{"formula": "Pd2PtCu5", "sg": "I4/mmm", "xc": "r²SCAN", "states at the Fermi level per eV per atom of its element (Pd 4d)": 0.41, "states at the Fermi level per eV per atom of its element (Pt 5d)": 0.23, "states at the Fermi level per eV per atom of its element (Cu 3d)": 0.14}
{"formula": "CdZnAs4", "sg": "F222", "case": "temperature: 900, bands: hse06, carriers: holes, doping: 19", "xc": "perturbation theory (r2SCAN)", "electronic permittivity, as AMSET was given it": 13.4}
{"formula": "Y6SnS5", "sg": "C2/m", "xc": "r²SCAN", "absorption of a small sphere in water (400 to 700 nm) [μm²/μm³]": 24, "absorption of a small sphere in water (700 to 1350 nm) [μm²/μm³]": 18}
{"formula": "WPt5Cu4(110) surface", "sg": "P4/mmm", "case": "7.8 Å thin film", "xc": "vdW-DF", "density of states within about 0.2 eV of the Fermi level [states/eV per atom]": 0.621}
{"formula": "Rh5Pb", "sg": "R32", "xc": "r²SCAN", "lowest optical phonon at the zone centre (negative if imaginary) [cm⁻¹]": 30.91}
{"formula": "SrFeCoSi2", "sg": "I-4m2", "xc": "r²SCAN", "nearest neighbours (Co–Si) [Å]": 2.26, "nearest neighbours (Fe–Si) [Å]": 2.26, "nearest neighbours (Sr–Si) [Å]": 3.25}
{"formula": "C13H14FNO2S2Si", "sg": "P-1", "xc": "r2SCAN+rVV10", "field gradient Vzz (N) [×10²¹ V/m²]": -8.68, "field gradient's asymmetry (N)": 0.20, "quadrupole coupling size (N) [MHz]": 4.29, "highest NQR line (N) [MHz]": 3.44, "field gradient Vzz (Si) [×10²¹ V/m²]": 4.14, "field gradient's asymmetry (Si)": 0.09}
{"formula": "GaGeTe on GaS", "xc": "r2SCAN+rVV10", "binding energy [meV/Å²]": 12.31, "spacing [Å]": 3.793, "interface dipole [eV]": 0.008}
{"formula": "FeRh8", "sg": "I4/mmm", "xc": "r²SCAN", "site moments (Fe) [μB]": 3.26}
{"formula": "a-Al2O3–Ta2O5 (65 mol% Al2O3, 35 mol% Ta2O5)", "xc": "r2SCAN+rVV10", "remark": "a learned potential made the glass", "density [g/cm³]": 5.26}
{"formula": "Ca2CoTeO6(11-2) surface", "sg": "P21/c", "case": "terminated by 0.5 O (out of 2 O) over half a plane of CoTe, 1.5 O (out of 2 O) and O", "xc": "r2SCAN+U", "calculated gap at face [eV]": 0.99}
{"formula": "Rb2CePmSe4", "sg": "P2/m", "xc": "r2SCAN+rVV10", "volume [Å³/atom]": 32}
{"formula": "Au2CdGeS4", "sg": "Pmn21", "xc": "SCAN", "remark": "doubtful: it includes the strain energy of another functional's geometry", "formation energy [eV/atom]": -0.3}
{"formula": "WNi9Ga2", "sg": "P4/mmm", "xc": "r²SCAN", "bulk modulus [GPa]": 223}
{"formula": "a-Al2O3–La2O3–SiO2–ZrO2 (23.4 mol% Al2O3, 22.6 mol% La2O3, 36.5 mol% SiO2, 17.5 mol% ZrO2)", "xc": "r2SCAN+rVV10", "remark": "a learned potential made the glass; this method failed its lab check; its conductivities tend to be low", "Allen-Feldman thermal conductivity (100 K) [W/(m K)]": 0.387, "Allen-Feldman thermal conductivity (150 K) [W/(m K)]": 0.535, "Allen-Feldman thermal conductivity (200 K) [W/(m K)]": 0.639, "Allen-Feldman thermal conductivity (250 K) [W/(m K)]": 0.713, "Allen-Feldman thermal conductivity (400 K) [W/(m K)]": 0.834, "Allen-Feldman thermal conductivity (500 K) [W/(m K)]": 0.873}
{"formula": "Y2Mo3Si4", "sg": "P21/c", "xc": "r²SCAN", "elastic constant (C46) [GPa]": 3.0}
{"formula": "Pb2AlTaO6", "sg": "Fm-3m", "xc": "r²SCAN", "bulk modulus [GPa]": 192}
{"formula": "Rh2IrInB", "sg": "P4/mmm", "xc": "r²SCAN", "bulk modulus [GPa]": 228}
{"formula": "O3-LiMoO2", "xc": "GGA-PBEsol", "density of states within about 0.4 eV of the Fermi level [states/eV per atom]": 0.241}
{"formula": "rhombohedral KNbO3", "experiment": "KNbO3 (Amm2): density 4.64 g/cm³ (298 K)", "xc": "r²SCAN", "density [g/cm³]": 4.59, "energy above competing phases [meV/atom]": -65, "cohesive energy [eV/atom]": 5.94}
{"formula": "Li3CuP3", "sg": "C2/m", "xc": "r²SCAN", "wavelength (dip in reflectance) [nm]": 720, "reflectance (dip in reflectance) [%]": 20}
{"formula": "InAl3P4", "sg": "P-43m", "xc": "r²SCAN", "remark": "signs depend on the cell's orientation", "piezoelectric stress coefficient (e14) [C/m²]": 0.01}
{"formula": "VTe4", "sg": "P4/mcc", "xc": "r2SCAN+rVV10", "energy above hull [meV/atom]": 86, "cohesive energy [eV/atom]": 3.23, "density [g/cm³]": 6.35, "formation energy with spin-orbit coupling [eV/atom]": -0.237}
{"formula": "half-Heusler YPdSb", "sg": "F-43m", "xc": "r²SCAN", "remark": "may be too low, without LO-TO splitting", "highest phonon frequency [cm-1]": 187}